Computed values

According to r²SCAN, the (10-10) surface of hexagonal La2O3 (P-3m1) (ending in half a plane of O over LaO) has a vertical relaxation of surface oxygen (negative towards the centre of the slab) of -0.65 Å.
At the r²SCAN level, the Hf2InN(10-11) surface (P63/mmc) (terminated by a half layer of N over In) shows a vertical relaxation of surface nitrogen (negative towards the centre of the slab) of -0.28 Å.
According to r2SCAN+rVV10, the Rb2AgCl3(101) surface (Pnma) (terminated by Ag over 2 Cl) has a vertical relaxation of surface silver (negative towards the centre of the slab) of -0.58 Å.
According to r2SCAN+rVV10, the (20-1) surface of C12H8FeN10 (C2/m) (ending in H over H (out of NH), C, C (out of CH), H, half a plane of C, C, H (out of CH), N, N, N (out of NH), 2 C, 2 N and Fe) has a vertical relaxation of surface hydrogen (negative towards the centre of the slab) of -0.03 Å.
According to r²SCAN, the DyZnPO(10-11) surface (R-3m) (terminated by Zn over P and O) has a vertical relaxation of surface zinc (negative towards the centre of the slab) of -0.85 Å.
According to r²SCAN, the (110) surface of Nb5Mn3 (P4/mmm) (ending in Nb5Mn3 over Nb5Mn3) has a vertical relaxation of surface niobium (negative towards the centre of the slab) of -0.01 Å and a vertical relaxation of surface manganese (negative towards the centre of the slab) of -0.23 Å.
At the r2SCAN+rVV10 level, the ε-molybdic oxide(001) surface (terminated by O over Mo) shows a vertical relaxation of surface oxygen (negative towards the centre of the slab) of 0.01 Å.
According to r²SCAN, the barite-type strontium sulphate(100) surface (terminated by O over Sr) has a vertical relaxation of surface oxygen (negative towards the centre of the slab) of -0.23 Å.
At the r²SCAN level, the NiAs-type titanium monoantimonide(0001) surface (terminated by a half layer of Sb over Ti) shows a vertical relaxation of surface antimony (negative towards the centre of the slab) of 0.09 Å.
According to r2SCAN+rVV10, the (20-1) surface of Tl2Cu2Hf3Se8 (C2/m) (ending in Tl over Se) has a vertical relaxation of surface thallium (negative towards the centre of the slab) of -0.39 Å.
According to r²SCAN, a (10-14) slab of lithium hexafluorobismuthate (LiBiF6) (R-3) (terminated by a half layer of F over a half layer of F and LiBiF2) has a vertical relaxation of surface fluorine (negative towards the centre of the slab) of 0.07 Å.
According to r2SCAN+rVV10, the Ca2ScHfBi4(100) surface (P2/m) (terminated by a half layer of CaSc over Bi) has a vertical relaxation of surface scandium (negative towards the centre of the slab) of -0.64 Å and a vertical relaxation of surface calcium (negative towards the centre of the slab) of -0.49 Å.
According to r²SCAN, the Y3CoSi3(20-1) surface (C2/m) (terminated by Y over Y and YSi) has a vertical relaxation of surface yttrium (negative towards the centre of the slab) of -0.16 Å.
According to r²SCAN, the SrBiTaO6(10-10) surface (P-31c) (terminated by Bi (out of BiTa) over a half layer of O, a half layer of O, Ta (out of BiTa) and Sr2O4) has a vertical relaxation of surface bismuth (negative towards the centre of the slab) of 0.01 Å.
According to r²SCAN, a (100) slab of caesium dinitramide (CsN3O4) (Pca21) (terminated by O over Cs and N) has a vertical relaxation of surface oxygen (negative towards the centre of the slab) of -0.14 Å.